Y2Zr5O13 in P1 was studied in r2SCAN, where its volume of the unit cell (Z = 1) equals 240.6 Å³ and its volume per atom equals 12.03 Å³.
CoFe3Ni3Pd in #25 was studied in PBEsol, where its volume of the unit cell (8 atoms) equals 90.39 Å³.
Within SevenNet-0 (machine-learned potential), HfTe2 (hafnium(IV) telluride) in #164 is found to have a volume of the unit cell (Z = 1) of 91.34 Å³ and a volume per atom of 30.45 Å³.
Within r2SCAN, BaScO2 in P4/nmm is found to have a volume of the unit cell of 140.4 Å³ and a number of atoms in the cell of 8.
Zr3Ta3NiGe2 in P-62m was studied in r2SCAN, where its volume of the unit cell (9 atoms) equals 161.2 Å³.
Within r2SCAN+rVV10, ScRhNi2 in P4/mmm is found to have a volume of the unit cell (4 atoms) of 52.67 Å³.
Within r2SCANh, rutile (titanium(IV) oxide) is found to have a volume of the unit cell (6 atoms) of 61.86 Å³ and a volume per atom of 10.31 Å³.
Mo4O7 in #2 was studied in r2SCAN, where its volume of the unit cell equals 236.7 Å³, its number of formula units Z equals 2 and its volume per atom equals 10.76 Å³.
Within r2SCAN, Ba4Zn in #139 is found to have a volume of the unit cell (10 atoms) of 525.4 Å³.
Within PBEsol, Ga2NP in #26 is found to have a volume of the unit cell (Z = 2) of 122.5 Å³.
Within PBEsol, Ca2SiO4 (calcium orthosilicate) in #186 is found to have a volume of the unit cell of 192.0 Å³ and a number of formula units Z of 2.
Hg4CdSeTe4 in R3m was studied in r2SCAN+rVV10, where its volume of the unit cell (hexagonal axes) equals 1007 Å³ and its number of atoms in the cell equals 30.
Within PBEsol, BaY3Pd in Pm-3m is found to have a volume of the unit cell (Z = 1) of 169.2 Å³ and a volume per atom of 33.84 Å³.
Ni4Pt3 in #146 was studied in EAM (force field), where its volume of the unit cell (hexagonal axes, 21 atoms) equals 257.7 Å³.
Within PBEsol, AgLaSb2 in #129 is found to have a volume of the unit cell of 204.0 Å³ and a number of formula units Z of 2.
B2 CuTi was studied in r2SCAN+rVV10, where its volume of the unit cell (Z = 1) equals 28.58 Å³.
Within PBEsol, Au4FeV in #65 (remark: doubtful) is found to have a volume of the unit cell of 186.9 Å³ and a number of atoms in the cell of 12.
RuNi2Cu5 in C2/m was studied in PBEsol, where its volume of the unit cell (16 atoms) equals 182.8 Å³.
CoIrO6Pt2 in #74 was studied in r2SCAN+U, where its volume of the unit cell (40 atoms) equals 445.2 Å³ and its volume per atom equals 11.13 Å³.
Ti3CoPt2GeSi2 in Amm2 was studied in PET-OMat-S (machine-learned potential), where its volume of the unit cell (Z = 2) equals 264.2 Å³.
KO6Os2 in #227 was studied in r2SCAN, where its volume of the unit cell (72 atoms) equals 1029 Å³.
Within PET-MAD-S 1.6 (machine-learned potential), Fr2K2OCl2 in I4/mmm is found to have a volume of the unit cell (14 atoms) of 482.3 Å³ and a volume per atom of 34.45 Å³.
Within r2SCAN+rVV10, S8SiZr3 in #164 is found to have a volume of the unit cell (Z = 1) of 261.2 Å³.
Within PBEsol, Al2Pd5 in #15 is found to have a volume of the unit cell (28 atoms) of 401.0 Å³ and a volume per atom of 14.32 Å³.